formula & symmetry & theory & result \\
\hline
Li$_2$SiTe$_4$Zn & I$\bar{4}$2m & optB88-vdW & conventional cell volume 471.7 Å³; number of formula units Z 2 \\
AgInPt$_2$ & I4/mmm & r²SCAN & unit cell volume 133.4 Å³; number of atoms in the cell 8 \\
Ca$_3$Ir$_2$Sr$_2$ & P$\bar{1}$ & GGA-PBEsol & cell volume (Z = 1) 196.6 Å³ \\
EuS$_2$Zn & R$\bar{3}$m & MACE-MPA-0 (machine-learned potential) & cell volume V (hexagonal axes, Z = 3) 251.4 Å³ \\